Q: What does r2SCAN+rVV10 give for Rb2Se2O5 (rubidium pyroselenite) (space group P1)?
A: The ρ is 3.86 g/cm^3, the formation energy with respect to competing phases is -4 meV/atom and the cohesion energy is 3.74 eV atom⁻¹.